DFT results

## Ba2SiTe5 (space group Pnma)
r2SCAN+rVV10 results
cell volume per atom: 35 Å³ per atom